We ran r2SCAN+rVV10 on cubic LaAlO3 (110)/TiAl (110) (remark: this method missed its lab check) and found that its ion-clamped dielectric constant of the film perpendicular to its plane is 4.47.
When cubic HfO2 (111)/ML HfS2 is calculated with r2SCAN+rVV10 (remark: this method missed its lab check), the ion-clamped dielectric constant of the film perpendicular to its plane is 4.93.